{"formula": "Na₆WN₄ (sodium tungsten nitride)", "sg": "P4₂/nmc, No. 137", "xc": "HSE06+D3", "conventional cell volume [Å³]": 298.8, "number of formula units Z": 2, "volume per atom [Å³]": 13.58}
{"formula": "CsRbPtAs₂ (cesium rubidium platinum arsenide)", "sg": "I4/m, No. 87", "xc": "DFT-r2SCAN", "conventional cell volume [Å³]": 1406, "number of formula units Z": 8, "volume per atom [Å³]": 35.15}
{"formula": "Br₅NbRb₂Se", "sg": "I4mm, No. 107", "xc": "DFT-PBEsol", "conventional cell volume (18 atoms) [Å³]": 568.4}
{"formula": "Th₃TlC₂ (thorium thallium carbide)", "sg": "P6₃/mmc, No. 194", "xc": "DFT-r2SCAN", "conventional cell volume (Z = 2) [Å³]": 283.3}
{"formula": "CrO₆TeV", "sg": "P4₂nm, No. 102", "xc": "r2SCAN+U", "conventional cell volume [Å³]": 190.3, "number of formula units Z": 2, "volume per atom [Å³]": 10.57}
{"formula": "Si2H2Cl4", "sg": "P21/c", "xc": "r2SCAN+rVV10", "conventional cell volume [Å³]": 361.4, "number of formula units Z": 2}
{"formula": "BaCa2CuSi2O8", "sg": "P-3m1", "xc": "DFT-r2SCAN", "conventional cell volume (Z = 1) [Å³]": 174.1}
{"formula": "BN₂Sc", "sg": "R3, No. 146", "xc": "DFT-PBEsol", "conventional cell volume (hexagonal axes, Z = 9) [Å³]": 417.9, "volume per atom [Å³]": 11.61}
{"formula": "C₅H₁₂S₄", "sg": "I-4, No. 82", "xc": "r2SCAN+rVV10", "conventional cell volume (Z = 2) [Å³]": 474.0}
{"formula": "CsGaS₂-mC16", "sg": "C2/c, No. 15", "xc": "r2SCAN+rVV10", "conventional cell volume (16 atoms) [Å³]": 482.4}
{"formula": "Li-Zn compound LiZn₃", "sg": "P6₃/mmc, No. 194", "xc": "DFT-r2SCAN", "conventional cell volume [Å³]": 110.2, "number of formula units Z": 2}
{"formula": "K₃SbSe₃", "sg": "R3m, No. 160", "xc": "MS2", "conventional cell volume (hexagonal axes, Z = 3) [Å³]": 704.8}
{"formula": "GaN (gallium nitride)", "sg": "P6₃/mmc, No. 194", "xc": "DFT (LDA)", "conventional cell volume (Z = 2) [Å³]": 37.41}
{"formula": "U₂Pt₂AuSi (uranium platinum gold silicide)", "sg": "Cmcm, No. 63", "xc": "DFT-PBE", "conventional cell volume [Å³]": 446.6, "number of atoms in the cell": 24}
{"formula": "cubic F₆MgZr", "xc": "DFT (LDA)", "conventional cell volume [Å³]": 488.5, "number of formula units Z": 4, "volume per atom [Å³]": 15.27}
{"formula": "CaF2-type Al₂Pt", "xc": "DFT-HSE06", "conventional cell volume (12 atoms) [Å³]": 205.7}